Computed values

| formula | symmetry | case | method | remark | result |
|---|---|---|---|---|---|
| GaAu3Ba2 | Pmm2, No. 25 | - | r2SCAN meta-GGA | - | elastic modulus c44 14.3 GPa; elastic modulus c55 20.2 GPa; elastic modulus c66 18.0 GPa |
| Sc2Ge | P4/nmm, No. 129 | - | r2SCAN meta-GGA | metallic, and in good metals electrons carry most of the heat | κel at room temperature from the Wiedemann–Franz relation 12 W/mK; Pugh's ductility index (B/G) 1.39; longitudinal wave speed cL 6.12 km s⁻¹; transverse sound velocity 3.71 km s⁻¹; mean sound velocity vm 4.10 km s⁻¹; Debye characteristic temperature 445 K; minimum lattice thermal conductivity κ_min 1.0 W/mK |
| Hf2Si | P63/mmc, No. 194 | - | r2SCAN meta-GGA | metallic, and in good metals electrons carry most of the heat | κel at room temperature from the Wiedemann–Franz relation 22 W/mK; Pugh's ductility index (B/G) 1.93; longitudinal wave speed cL 4.48 km s⁻¹; transverse sound velocity 2.48 km s⁻¹; mean sound velocity vm 2.76 km s⁻¹; Debye characteristic temperature 313 K; minimum lattice thermal conductivity κ_min 0.76 W/mK |
| AlGaCdSeS2Te | P1, No. 1 | lattice fixed to that of MgGaAlSeS2Te | r2SCAN meta-GGA | - | minimum optical phonon frequency ω_min at the Γ point (imaginary modes negative) 59.58 cm-1; ε∞ (isotropic average) 6.059; static refractive index n(0) averaged over directions 2.461 |
| FeLa2N2 | I4/mmm, No. 139 | - | r2SCAN meta-GGA | - | n(La 5d) per atom summed over filled states 1.7; occupied La 5d band centre relative to EF -2.64 eV; n(La 4f) per atom summed over filled states 0.2; occupied La 4f band centre relative to EF -2.26 eV; n(Fe 3d) per atom summed over filled states 6.4; occupied Fe 3d band centre relative to EF -2.71 eV |
| Im-3m Mo (110)/R-3m CdCl2 (0001), coincidence cell 2 | - | - | r2SCAN+rVV10 with HSE06 band edges | this method failed a lab check: a barrier's change between two metals on one substrate | ΦBn 0.622 eV; ΦBp 4.24 eV |
| InAu6Mn | P4/mmm, No. 123 | - | r2SCAN meta-GGA | - | density of states at the Fermi level with spin-orbit coupling 0.36 per eV per atom |
| LaSr2KSe4 | P2/m, No. 10 | - | r2SCAN+rVV10 | - | closest La–Se contact distance 3.01 Å; closest Sr–Se contact distance 3.06 Å; closest K–Se contact distance 3.15 Å |
| Sn3AgPd4Sr2 | P-4m2, No. 115 | - | r2SCAN meta-GGA | - | L* 80; CIE 1976 a* coordinate 7; CIELAB b* (+ yellow, − blue) 13; C* 15 |
| Np2SrBaO6 | Cmmm, No. 65 | - | r2SCAN+U | - | Bader partial charge averaged over Ba sites 1.57 e; Bader partial charge averaged over Sr sites 1.64 e; Bader partial charge averaged over Np sites 2.46 e; Bader partial charge averaged over O sites -1.36 e |
| GeI2 | P-3m1, No. 164 | sheet, number of layers: 4 | r2SCAN+rVV10 | - | calculated energy gap 2.2 eV |
| ScY2Li3S3Te3 | P31m, No. 157 | - | r2SCAN meta-GGA | - | harmonic mean of the directional hole effective masses 0.387 m0; highest Γ-point phonon frequency of the simulation cell 381.0 cm-1; mixing energy relative to LiYSTe and LiScSTe in the P3m1 structure 5.272 meV/atom |
| Co2LaSbN | Cmcm, No. 63 | - | r2SCAN meta-GGA | - | abs(CQ) for Co 19.3 MHz; highest zero-field quadrupole resonance frequency of the Co nuclei 4.07 MHz; antimony electric field gradient (Vzz) -2.36 ×10²¹ V/m²; antimony electric field gradient (EFG) asymmetry parameter 0.69; abs(CQ) for Sb 31.0 MHz; highest zero-field quadrupole resonance frequency of the Sb nuclei 8.64 MHz |
| VPbO3 | P21/m, No. 11 | - | r2SCAN meta-GGA | - | magnetic moment per atom 0.2 μB/atom |
| GaInO3 II | - | uniaxially strained by -2.25% along [11-20] | DFT (PBEsol) | - | static relative permittivity 13 |
| Mo3Y2O12 | Pba2, No. 32 | point defect F_O, 4c site (0.18, 0.37, 0.64) | HSE06 hybrid DFT | - | (+/0) defect level above the top of the valence band 4.07 eV; (+/0) defect level below the bottom of the conduction band 0.96 eV |